Computed values

Formula & Functional & Work of separation [J/m2] & Shortest distance across the interface [Å] & ΔΦ (film relative to the substrate) [eV] \\
\hline
Ca(100) (Fm$\bar{3}$m)/Ni(100) (Fm$\bar{3}$m) & r2SCAN+rVV10 & 2.51 & 2.59 & -2.22 \\